When interstitial H in amorphous Al3O3N is calculated with HSE (remark: this method failed its lab check in oxides; a learned potential made the glass; the carrier often lies away from the defect), the standard deviation of the (0/-1) charge transition level above the VBM across sites is 0.74 eV.
We ran r2SCAN, of the electrons alone, at long wavelengths on pyrochlore lutetium stannate and found that its double refraction is 0.000 and its refraction index is 2.015.
When ZnY3Te2 (space group Immm, No. 71) is calculated with r2SCAN+rVV10, the number of electrons in occupied 5p states per Te atom is 4.5 and the EF-referenced center of mass of the occupied Te 5p partial DOS is -3.85 eV.
We ran r2SCAN+rVV10 on Rb3NdAc2Te6 (space group C2/m) and found that its E_f is -1.73 eV per atom.
We ran r2SCANh on C26H12F6N2S4 (space group P-1, No. 2) and found that its calculated band gap is 1.98 eV.
We ran DD-RSH-CAM on a copper vacancy in Ga2Cu2SeS3 (space group C2, No. 5) and found that its trap level Et − Ev (0/-1) is 0.07 eV and its trap depth Ec − Et (0/-1) is 2.45 eV.
When AlGaScN3 (space group P3m1, No. 156) (under uniaxial strain of -0.5% in the [1-100] direction) is calculated with r²SCAN, the lowest Γ-point phonon frequency excluding acoustic modes (imaginary reported as negative) is 138.6 cm⁻¹, the orientation-averaged phonon thermal conductivity at 300 K is 11.19 W/m·K, the lattice thermal conductivity perpendicular to the c axis at 300 K is 12.37 W/m·K, the lattice thermal conductivity parallel to c (300 K) is 8.847 W/m·K and the isotopically pure lattice thermal conductivity κ_pure at 300 K, averaged over x, y and z is 11.23 W/m·K.
We ran r²SCAN on Pt4Mn3Sc (space group Pmma, No. 51) and found that its magnetic moment per atom is 0.00 μB per atom.
When AuMn2 (space group I4/mmm, No. 139) is calculated with r²SCAN, the unscreened Drude plasma energy is 4.40 eV, the lowest of the three principal unscreened plasma energies is 2.12 eV, the first (lowest) plasmon energy is 10.86 eV, the solar absorptance αs (opaque) is 52 %, the visible light transmittance of a 10 nm film is 26 % and the hyperbolic bandwidth is 0.22 eV.
We ran r²SCAN on RhNbTa4 (space group Cmmm, No. 65) and found that its bulk resistivity times mean free path along the axis where the product is largest is 19.0 ×10⁻¹⁶ Ω m².
When ZrHf2TeS4Se (space group Cm, No. 8) is calculated with r2SCAN+D3(BJ), the calculated density is 5.824 g/cm^3, the mean distance to the closest neighbouring atom is 2.586 Å, the lattice parameter along the a axis is 14.19 Å, the unit-cell parameter b is 3.715 Å, the c lattice constant is 8.823 Å and the β angle of the conventional unit cell is 106.2 degrees.
We ran r2SCAN+rVV10 on TiP2H8Br6 (space group P-3m1, No. 164) and found that its average electron effective mass is 5.00 m₀.
When Sr2NbO4 (space group I4/mmm) (+2% uniaxial strain along [110]) is calculated with vdW-DF-cx, the lowest Γ-point phonon frequency excluding acoustic modes (imaginary reported as negative) is 88.79 cm⁻¹.
When CoGeS4 (space group P1, No. 1) is calculated with r2SCAN+rVV10, the calculated density is 3.79 g/cm^3, the formation energy with respect to competing phases is 132 meV per atom and the cohesive energy (E_coh) is 3.88 eV per atom.
We ran r²SCAN on non-crystalline aluminum silicon oxide (Si/(Al+Si) = 0.18) (remark: a learned potential made the glass) and found that its dielectric constant κ (static) is 7.596.
We ran r²SCAN on YAgS2 (space group Pnma) (remark: without LO-TO splitting) and found that its highest Γ-point phonon frequency is 347 cm⁻¹.